DFT results

ordered Cs0.5K0.5SnBi (space group No. 156) / r2SCAN+rVV10 shifted to the HSE06 gap / calculated onset energy in excess of the band gap E_g 0.10 eV / threshold energy for direct absorption of 10 per micrometer 1.40 eV / coefficient of direct absorption for 589 nm light 34 per μm / theoretical maximum power conversion efficiency of a 0.5 μm thick solar cell from direct absorption 1.0 %